RhHo in Pm-3m by BLYP (remark: 4f moments left out) -> net magnetic moment μ 0.0 Bohr magnetons per atom
GaAlP2 in R3m by PBEsol -> lowest Γ-point phonon frequency excluding acoustic modes (imaginary reported as negative) 90.11 cm⁻¹, Tr(κL)/3 at 300 K 47.23 W/m-K, κL perpendicular to c at 300 K 51.24 W/m-K, lattice thermal conductivity in the c direction at 300 K 39.20 W/m-K, average lattice thermal conductivity of the isotopically pure crystal at 300 K 48.42 W/m-K
MnBi2CeO6 in R3 by r²SCAN+U -> net magnetic moment μ 0.5 Bohr magnetons per atom
Rb2N3I in P4/mbm by r²SCAN+SOC -> SOC-induced valence-band spin splitting 0.00 meV, α (VB spin splitting) 0.00 eV Å, spin splitting ΔCB 0.00 meV, spin-splitting coefficient α for conduction electrons 0.00 eV Å